We ran r2SCAN on hexagonal Zn2Co3Y [P6/mmm, No. 191] and found that its total spin moment per formula unit is 4.12 μB. When cubic Al2RhLi [Fm-3m, No. 225] is calculated with r2SCAN, the total spin moment per formula unit is 0.00 μB. When monoclinic Fe3CuO6 [C2/m, No. 12] is calculated with r2SCAN+U, the total spin moment per formula unit is 13.0 μB. When trigonal Zn4CuMgO6 [P3m1, No. 156] is calculated with PBE (remark: another spin order may be lower), the total spin moment per formula unit is 0.51 μB. We ran r2SCAN on cubic AlNi2Li [Fm-3m, No. 225] and found that its total spin moment per formula unit is 0.3 μB. When NaCl-type gadolinium monotelluride is calculated with r2SCAN+rVV10, the total spin moment per formula unit is 0.00 μB. When YbB6 [Pm-3m] is calculated with r2SCAN, the total spin moment per formula unit is 0.00 μB. We ran r2SCAN on KN3 [P2/m] and found that its total spin moment per formula unit is 0.00 μB. We ran r2SCAN on BaCo10As6 [Pnma] and found that its total spin moment per formula unit is 0.00 μB. When monoclinic ZnTl2O2Cl4 [C2/m, No. 12] is calculated with r2SCAN+rVV10, the total spin moment per formula unit is 0.00 μB. When orthorhombic Co2Rb3F7 [Fmm2, No. 42] is calculated with r2SCAN (remark: another spin order may be lower), the total spin moment per formula unit is 6.0 μB. When GdCoC2 [Cc] is calculated with rMS-RPBEl (remark: another spin order may be lower), the total spin moment per formula unit is 7.04 μB. We ran r2SCAN+rVV10 on monoclinic TiKPSe5 [C2/m, No. 12] and found that its total spin moment per formula unit is 0.00 μB. When tetragonal WV2O6 [P4_2/mnm, No. 136] is calculated with r2SCAN+U+rVV10, the total spin moment per formula unit is 0.00 μB. When monoclinic La2BC [P2_1/m, No. 11] is calculated with r2SCAN (remark: the magnetic order is undecided), the total spin moment per formula unit is 0.23 μB. When trigonal Al2Be6O9 [P-31m, No. 162] is calculated with r2SCAN, the total spin moment per formula unit is 0.00 μB. When hexagonal elpasolite FeNaCs2F6 is calculated with PBE, the total spin moment per formula unit is 0.00 μB. We ran HSE06 on tetragonal LaKO2 [P4/nmm, No. 129] and found that its total spin moment per formula unit is 0.00 μB. When orthorhombic CuRu4Ta3 [Pmmm, No. 47] is calculated with r2SCAN, the total spin moment per formula unit is 0.00 μB. We ran r2SCAN+rVV10 on monoclinic C6H14CuN2O6 [P2_1, No. 4] and found that its total spin moment per formula unit is 0.00 μB. We ran vdW-DF-cx on tetragonal RhLiH [P4/mmm, No. 123] and found that its total spin moment per formula unit is 0.00 μB. We ran HSE06 on orthorhombic PdBaS2 [Cmcm, No. 63] and found that its total spin moment per formula unit is 0.00 μB. When trigonal AgTeSe [P-3m1, No. 164] is calculated with PBEsol, the total spin moment per formula unit is 0.00 μB. When cubic V4GaS8 [F-43m, No. 216] is calculated with revPBE, the total spin moment per formula unit is 5.00 μB.